DFT results

Task: estimate the r2SCAN with HSE06 band edges result for a P substitutional on O in ferroelectric orthorhombic hafnium dioxide (Wyckoff site 4a, x = 0.13, y = 0.43, z = 0.36) (remark: further charges may be stable).
Answer: transition level above valence band (+3/+1) 2.74 eV, transition level below conduction band (+3/+1) 3.34 eV, transition level above valence band (+1/0) 3.18 eV, transition level below conduction band (+1/0) 2.90 eV, transition level above valence band (0/-1) 3.26 eV and transition level below conduction band (0/-1) 2.83 eV

Q: What does r2SCAN+rVV10 give for Ag2InGaTe2Se2 (C2, No. 5)?
A: The distance to the next valence band is 0.02 eV.

Task: estimate the DFT (r2SCAN) result for Ta4ZnAlN2 (P-6m2, No. 187) (same cell size and shape as V4ZnAlN2).
Answer: mean distance to the nearest neighbour 2.211 Å and mean distance from the Ta site to its 3 nearest neighbours 2.091 Å

Q: What does HSE06 + SOC give for the InAs/In0.25Al0.4375Ga0.3125As0.3125Sb0.6875 heterojunction, coherently strained to (001)-oriented InAs?
A: The hole barrier from the first layer into the second is -0.300 eV and the computed first layer's gap is 0.300 eV.

Task: estimate the r2SCAN+U result for TlPuCl5 (C2/c).
Answer: field gradient Vzz (Tl) -3.75 ×10²¹ V/m² and field gradient's asymmetry (Tl) 0.44

Q: What does hybrid DFT (HSE06) give for LaZrPO6 (P312, No. 149)?
A: The computed smallest direct gap is 4.707 eV.

Q: What does DFT (r2SCAN) give for Hf5Nb3 (Pmmn, No. 59)?
A: The density is 11.71 g/cm³, the energy above competing phases is 23 meV/atom, the cohesive energy is 6.37 eV/atom and the states at Fermi level is 0.94 per eV per atom.

Task: estimate the DFT (r2SCAN) result for Na2Cu2TeO6 (C2/m, No. 12) (T = 600 K).
Answer: lattice thermal conductivity (a) 3.0 W/(m K), lattice thermal conductivity (b) 5.1 W/(m K) and lattice thermal conductivity (c) 2.0 W/(m K)

Q: What does DFT (r2SCAN) give for UNp2HfN4 (P2/m)?
A: The nearest neighbours (Hf–N) is 2.25 Å, the nearest neighbours (U–N) is 2.35 Å and the nearest neighbours (Np–N) is 2.45 Å.

Q: What does DFT (r2SCAN) give for PtAg2Ga8 (C2/m)?
A: The reflectance (450 nm) is 72 %, the reflectance (550 nm) is 72 %, the reflectance (633 nm) is 71 % and the reflectance (650 nm) is 71 %.

Task: estimate the HSE06, as a correction to r2SCAN+rVV10 result for the (001) face of Hf2TiGeO8 (I-4, No. 82) (against: Si).
Answer: surface ionisation energy by HSE06 8.75 eV and surface electron affinity by HSE06 3.74 eV

Task: estimate the DFT (r2SCAN) result for Ba2Cu2Al (Immm, No. 71).
Answer: electrons per atom (filled shells, Ba 5p) 6.0, band centre from the Fermi level (filled shells, Ba 5p) -14.19 eV, electrons per atom (filled shells, Cu 3d) 9.8, band centre from the Fermi level (filled shells, Cu 3d) -3.01 eV, electrons per atom (filled shells, Al 3p) 3.2 and band centre from the Fermi level (filled shells, Al 3p) -1.92 eV